DFT results

When 1L-MoSeS/1L-PtSTe is calculated with r2SCAN+rVV10 with HSE06 band edges, the band offset CBM(MoSeS) − CBM(PtSTe) is -0.473 eV.

When 1L-WSe2/1L-Sb2Te3 is calculated with r2SCAN+rVV10 with HSE06 band edges, the band offset CBM(WSe2) − CBM(Sb2Te3) is 0.913 eV.

We ran r2SCAN+rVV10 with HSE06 band edges on ZrS3 on WTeSe and found that its band offset CBM(ZrS3) − CBM(WTeSe) is -0.656 eV.